Simulation summary

According to r2SCAN+rVV10 shifted to the HSE06 gap, monoclinic C₁₄H₈CuN₄S₂ [C2/c] has a n at 589 nm along the indicatrix axis 54° from the crystallographic c axis of 1.60, a refractive index n along [010] at λ = 589 nm of 1.96 and a refractive index n at 31° from [100] (λ = 589 nm) of 2.26.